DFT results

Compound; Symmetry; Case; Method; Remark; Result
BaCd₂S₃; Cmc2₁; -; r2SCAN+rVV10; -; "energy above hull (E_hull) 97 meV/atom; cohesive energy (E_coh) 3.62 eV atom⁻¹; ρ_calc 4.34 g/cm^3"
crystalline WN/HfSiO₄ interface, interfacial oxygen 7 nm⁻²; -; -; r²SCAN; "a learned potential made the glass; this method failed its lab check"; gate electrode EWF 5.612 eV
SrCr₃(BO₃)₄; R32; -; r2SCAN+U; -; "G 75.6 GPa; elastic modulus (E) 199 GPa; Poisson's ratio (μ) 0.31; ρ_calc 4.03 g/cm^3; bulk modulus 165 GPa; elastic anisotropy index Aᵁ 1.3"
La₂Au₃InGa₄; P-4m2; -; r²SCAN; -; "ħω_p (intraband, unscreened) 4.75 eV; minimum principal-axis bare plasma energy ħω_p,min 3.42 eV; lowest plasmon energy 12.92 eV; solar absorptivity of the opaque material 41 %; T_vis of a 10 nm film 25 %; spectral width of the hyperbolic regime 0.00 eV"
Be₈Ge₈BiAs₃P₁₂; C2; -; r2SCANh; -; "calculated electronic band gap E_g with SOC included 1.08 eV; ρ_calc 4.13 g/cm^3; energy above the convex hull of competing phases 41 meV/atom"
LaAgAl₂; R-3m; -; r²SCAN; -; "average Bader volume of La 23.4 Å^3; average Bader volume of Ag 24.4 Å^3; average Bader volume of Al 18.6 Å^3"
SrPdPtGa₅; Imm2; -; r²SCAN; -; "mean Bader charge on strontium atoms 1.41 e; mean Bader charge on palladium atoms -1.02 e; mean Bader charge on platinum atoms -1.44 e; mean Bader charge on gallium atoms 0.21 e"
WAs; Pnma; -; r²SCAN; -; density of states within about 0.4 eV of the Fermi energy 0.475 states/eV per atom
Fm-3m LiI(100) on F-43m InAs(100); -; -; r2SCAN+rVV10 with HSE06 band edges; -; "valence band offset E_v(LiI) − E_v(InAs) -1.70 eV; conduction band offset E_c(LiI) − E_c(InAs) 2.97 eV"
ZrTe5; Cm; -; r2SCAN with spin–orbit coupling; The undoped crystal's own electrons and holes change the coefficient by 10 μV/K or more up to 10¹⁸ per cm³ at 300 K, up to 10¹⁹ at 600 K and up to 10²⁰ at 900 K, and the second set's often at heavier doping and lower temperature too. Those values hang on the gap, and on giving electrons and holes the same relaxation time. r2SCAN usually makes a gap too narrow. HSE06 gives these bands a gap of 0.29 eV; thermopower of the undoped material at 900 K assuming DOS-proportional scattering 51 uV/K
Bi₂ZrF₁₁; Ibam; -; r²SCAN; -; "magnitude of C_Q(Zr) 26.5 MHz; highest nuclear quadrupole resonance frequency of zirconium 7.19 MHz"
Ag₂CuI₃; Cmc2₁; -; r2SCAN+rVV10; -; calculated VBM–CBM gap 1.50 eV
Ba3CaGe2; Ibam; holes; r2SCAN with spin–orbit coupling; The undoped crystal's own electrons and holes change the coefficient by 10 μV/K or more up to 10¹⁸ per cm³ at 300 K, up to 10¹⁹ at 600 K and up to 10²⁰ at 900 K, and the second set's often at heavier doping and lower temperature too. Those values, of which some even have their sign reversed, hang on the gap, and on giving electrons and holes the same relaxation time. r2SCAN usually makes a gap too narrow. HSE06 gives these bands a gap of 0.33 eV; "Seebeck coefficient at 600 K and a carrier concentration of 1e+18 cm⁻³ -36 uV/K; Seebeck coefficient at 600 K and a carrier concentration of 1e+19 cm⁻³ 179 uV/K; Seebeck coefficient at 600 K and a carrier concentration of 1e+20 cm⁻³ 187 uV/K; Seebeck coefficient at 600 K and a carrier concentration of 1e+21 cm⁻³ 59 uV/K"
RbAg₂SbS₄; P3₂21; -; r2SCANh; -; ΔH_f -0.53 eV atom⁻¹
Hg2CdSe2S; Cmc21; -; r2SCAN+rVV10; -; bulk modulus K 56 GPa
Fe₂CoAl₂B₂; Cmmm; -; r²SCAN; the magnetic order is undecided; "site magnetic moment (max.) 1.82 Bohr magnetons; magnetisation μ_0M 0.00 T; abs((N_↑ − N_↓)/(N_↑ + N_↓)) at E_F 0.00 %; magnetic energy difference ΔE = E_other − E_FM (lowest-energy other order) -1 meV per magnetic atom"
NaCaVO₄; Cmcm; -; r²SCAN; -; "Raman shift of the strongest line 891 1/cm; percent of the area under the Raman spectrum due to the strongest band 32; Raman scattering efficiency of the most intense mode 140 ×10⁻⁹ per cm per sr; Raman scattering efficiency integrated over the whole spectrum 430 ×10⁻⁹ per cm per sr; average electronic contribution to the dielectric constant 3.15"
monoclinic cobalt monogermanide; -; -; PBEsol; -; "density of states within about 0.2 eV of the Fermi energy 0.569 states/eV per atom; VRH shear modulus G 92.71 GPa; aggregate Young's modulus Y (VRH) 235.9 GPa; ν_VRH 0.272; longitudinal acoustic velocity (polycrystalline average) 5.896 km/s; aggregate shear-wave velocity V_S 3.299 km/s"
ZnGaPS; R3m; -; HSE06+D3; -; calculated VBM–CBM gap 2.79 eV
Th₂Pd; I4/mcm; -; r²SCAN; -; g(E_F) 0.97 per eV per atom
Mg₂IrAg; P4/mmm; -; r²SCAN; -; "EFG V_zz (Mg) 1.73 ×10²¹ V/m²; magnesium electric field gradient (EFG) asymmetry parameter 0.84; magnitude of C_Q(Mg) 8.31 MHz; highest nuclear quadrupole resonance frequency of magnesium 2.26 MHz; EFG V_zz (Ag) 10.1 ×10²¹ V/m²; silver electric field gradient (EFG) asymmetry parameter 0.00"
CuNiS₂; Cmc2₁; -; HSE06; -; maximum absolute local magnetic moment on Ni (atomic-sphere integration) 0.93 Bohr magnetons
TlLaSnBr₆; P-31c; -; r2SCAN+rVV10; -; "energy above hull (E_hull) 81 meV/atom; cohesive energy (E_coh) 3.55 eV atom⁻¹; ρ_calc 4.56 g/cm^3; ΔE_f with SOC -1.422 eV atom⁻¹"
TlGaCr2O8; P-3m1; -; r²SCAN; -; calculated VBM–CBM gap 2.82 eV
Lu₃B₅O₁₂; Pmna; boron vacancy defect (Vac_B), site 8i at 0.2 0.47 0.85; r2SCAN with HSE06 band edges; further charges may be stable; "unpaired electron number in the q = +2 state 1; unpaired electron number in the q = +1 state 0.00; unpaired electron number in the q = -1 state 2; unpaired electron number in the q = -2 state 1; unpaired electron number in the q = -3 state 0.00"
SrCuSb; P6₃/mmc; electrons; r2SCAN with spin–orbit coupling; The undoped crystal's own electrons and holes change the coefficient by 10 μV/K or more up to 10²⁰ per cm³ at 300 K, up to 10²⁰ at 600 K and up to 10²¹ at 900 K, and the second set's often at heavier doping and lower temperature too. Those values, of which some even have their sign reversed, hang on the overlap, and on giving electrons and holes the same relaxation time. r2SCAN can close a real gap. HSE06 gives these bands a gap of 0.23 eV; "Seebeck coefficient at 900 K and a carrier concentration of 1e+18 cm⁻³ 15 uV/K; Seebeck coefficient at 900 K and a carrier concentration of 1e+20 cm⁻³ -70 uV/K; Seebeck coefficient at 900 K and a carrier concentration of 1e+21 cm⁻³ -176 uV/K"
BaCo₂GeP; I4mm; -; PBEsol; -; bulk modulus K 87 GPa
C₁₀H₁₄N₃NaO₅S; P-1; -; r2SCAN+rVV10; -; hole effective mass at 19° from [11−1] 6.9 m0
Cs3SbF8; P63mc; -; HSE06; -; "calculated minimum direct band gap 5.07 eV; calculated electronic band gap E_g with SOC included 5.06 eV; calculated minimum vertical band gap in the presence of SOC 5.06 eV"
BaGd₂NiO₅; Immm; -; r2SCAN+U; without scattering by spins; "r2SCAN+U phonon thermal conductivity in the a direction at 300 K from Boltzmann transport theory 3.76 W m⁻¹ K⁻¹; lattice thermal conductivity along the b axis at 300 K (BTE, r2SCAN+U) 2.87 W m⁻¹ K⁻¹; lattice thermal conductivity along the c axis at 300 K (BTE, r2SCAN+U) 2.30 W m⁻¹ K⁻¹; maximum directional κ_L at 300 K from the r2SCAN+U phonon Boltzmann transport equation 3.76 W m⁻¹ K⁻¹; r2SCAN+U BTE mean phonon thermal conductivity at 300 K neglecting phonon-isotope scattering 2.98 W m⁻¹ K⁻¹"
CsCo₂P₂; I4/mmm; +1.6% uniaxial strain along [001]; PBEsol; -; wavenumber of the lowest-lying optical phonon at the Brillouin zone centre (negative if imaginary) 71.71 1/cm
Sr₂ScUS₆; P2₁/c; -; r²SCAN; -; "conduction-band effective mass along c 2.0 m0; electron effective mass along b 3.3 m0; electron effective mass perpendicular to the bc plane 46 m0"